[BLYP] beta-NaFeO2: volume of the conventional unit cell (16 atoms) = 226.4 Å³, volume per atom = 14.15 Å³
[PBEsol+D3(BJ)] Cd3ZnS2Te2 [R3m]: volume of the conventional unit cell (hexagonal axes) = 637.7 Å³, number of formula units Z = 3
[DFT (r2SCAN)] Ag9Al5Si [R3]: volume of the conventional unit cell (hexagonal axes, Z = 3) = 800.8 Å³
[DFT (LDA)] TlGaTe2 [I4/mcm]: volume of the conventional unit cell (16 atoms) = 450.8 Å³
[PBE+U] K2MnP2O7 [P-42_1m]: volume of the conventional unit cell (Z = 2) = 383.5 Å³
[DFT (r2SCAN)] Li2TmZn4 [P6_3/mmc]: volume of the conventional unit cell = 234.4 Å³, number of atoms in the cell = 14
[rVV10] YGaI2Cl2 [P-1]: volume of the conventional unit cell (12 atoms) = 421.9 Å³
[DFT-PBEsol] C15 MgCu2: volume of the conventional unit cell = 334.5 Å³, number of atoms in the cell = 24